First-principles data

Within SevenNet-l3i5 (machine-learned potential), Sr3HfMn2O9 [P-3m1] is found to have a modulus of rigidity (Hill average) of 87.32 GPa, an E_VRH of 214.9 GPa, a Poisson's ratio (Voigt–Reuss–Hill average) of 0.230, a longitudinal sound velocity vl (polycrystalline) of 6.330 km s⁻¹, a polycrystalline shear wave velocity of 3.747 km s⁻¹ and a Debye temperature from elastic constants of 534.2 K.
Within r²SCAN+rVV10, ScCrTaO7 [P1] is found to have a theoretical density of 5.07 g cm⁻³, an energy above the convex hull of competing phases of 21 meV atom⁻¹ and an E_coh of 6.40 eV per atom.
Within r²SCAN, Ce2AgO2S2 [P-3m1] is found to have a silver 4d occupation number per atom of 9.7, a centre of gravity of the occupied Ag 4d states with respect to the Fermi energy of -3.86 eV, a cerium 5d occupation number per atom of 1.4, a centre of gravity of the occupied Ce 5d states with respect to the Fermi energy of -4.05 eV, a cerium 4f occupation number per atom of 1.0 and a centre of gravity of the occupied Ce 4f states with respect to the Fermi energy of -1.35 eV.
WP [P-6m2] was studied in r²SCAN, where its N_5d(EF) of W in states/(eV·W atom) equals 0.60 and its N_3p(EF) of P in states/(eV·P atom) equals 0.070.
Nd3CuGeSe7 [P63] was studied in r²SCAN+rVV10, where its basal-plane hole effective mass equals 0.76 mₑ and its c-axis hole mass mh,c equals 4.0 mₑ.
Sc substituting for Ga (site 2 of 2) in γ-GaSe [R3m] (1 in 14) was studied in HSE06+D3(BJ) (remark: doubtful: it includes the strain energy of another functional's geometry), where its ΔE_sub equals -1.0 eV.
Gd3MnB7 [Cmcm] was studied in r²SCAN, where its stiffness coefficient c44 equals 141 GPa, its stiffness coefficient c55 equals 150 GPa and its stiffness coefficient c66 equals 144 GPa.
ZrRu6Al5 [Immm] was studied in r²SCAN, where its real part of the relative permittivity at 633 nm equals 0.23 and its imaginary dielectric function ε2(633 nm) equals 8.7.
UHTe2 [R3m] was studied in r²SCAN+rVV10, where its density of states effective mass for electrons equals 4.4 mₑ, its 300 K effective density of conduction-band states NC equals 2.3e+20 cm⁻³, its energy offset of the next same-spin conduction band equals 0.20 eV, its effective mass of a hole (m*h) equals 8.7 mₑ, its hole DOS effective mass equals 11 mₑ and its 300 K effective density of valence-band states NV equals 8.6e+20 cm⁻³.
C2H8I2N4S2 [C2/c] was studied in r²SCAN+rVV10 shifted to the HSE06 gap, where its RI (long-wavelength limit) equals 2.05, its ε∞ equals 4.20, its 589 nm refractive index equals 2.17, its static electronic birefringence equals 0.521, its 589 nm birefringence equals 0.648 and its Abbe number equals 11.
Ti4SnSe8 [R-3m] was studied in r²SCAN, where its net spin moment μS from a spin-orbit calculation equals 1.98 μB per formula unit.
Within r²SCAN+rVV10 shifted to the HSE06 gap, ClF3 [Pnma] is found to have a RI (long-wavelength limit) of 1.65, an ε∞ of 2.72, a 589 nm refractive index of 1.67, a static electronic birefringence of 0.446, a 589 nm birefringence of 0.471 and an Abbe number of 38.